DFT results

When TaRuAl (Amm2) is calculated with r2SCAN, the cell volume V is 369.2 Å³ and the number of atoms in the cell is 24.

We ran r2SCAN on orthorhombic potassium niobium oxide (KNbO3) (Pnma, #62) and found that its volume of the conventional unit cell (Z = 4) is 259.6 Å³ and its volume per atom is 12.98 Å³.

When La4TeSeS2 (P2/m) is calculated with r2SCAN+rVV10, the unit cell volume is 224.4 Å³ and the number of formula units Z is 1.

When monoclinic ZrTiWS7 (Pm, #6) is calculated with r2SCAN+rVV10, the cell volume is 403.8 Å³ and the number of formula units Z is 2.

We ran r2SCAN on YFe2Co (R-3m) and found that its unit cell volume (hexagonal axes) is 557.3 Å³ and its number of atoms in the cell is 36.

We ran r2SCAN on orthorhombic AlCu3 (Pmmm, #47) and found that its unit-cell volume (Z = 1) is 48.58 Å³ and its volume per atom is 12.14 Å³.

We ran MACE-MPA-0 (machine-learned potential) on hexagonal Ag2Hg (P6/mmm, #191) and found that its unit cell volume is 58.72 Å³ and its number of atoms in the cell is 3.

We ran r2SCAN on tetragonal La2Pd4Au2Ge (I4/mmm, #139) and found that its unit cell volume is 365.9 Å³, its number of formula units Z is 2 and its volume per atom is 20.33 Å³.

When Hg8Ge (I4/mmm) is calculated with HSE06, the volume of the unit cell (18 atoms) is 443.3 Å³.

When CdHg3TeSe3 (Cm) is calculated with r2SCAN, the unit-cell volume (16 atoms) is 493.0 Å³.

We ran PBE+D3(BJ) on SnPtS2Se2 (P2/m) and found that its cell volume V (6 atoms) is 129.6 Å³ and its volume per atom is 21.60 Å³.

When monoclinic AgSe2Br (P21/c, #14) is calculated with r2SCAN+rVV10, the cell volume (Z = 4) is 422.2 Å³.

We ran r2SCAN on tetragonal Ta3Ni4 (I4/mmm, #139) and found that its unit cell volume (14 atoms) is 191.4 Å³ and its volume per atom is 13.67 Å³.

When BaBiCuS3 (Cmcm) is calculated with MACE-MPA-0 (machine-learned potential), the conventional cell volume is 601.7 Å³ and the number of formula units Z is 4.

When triclinic Na2InAlSeS3 (P1, #1) is calculated with PBEsol, the unit cell volume is 199.7 Å³ and the number of formula units Z is 1.

We ran PBE+D3(BJ) on TiSnSe4 (C2/m) and found that its unit cell volume (Z = 2) is 278.3 Å³ and its volume per atom is 23.19 Å³.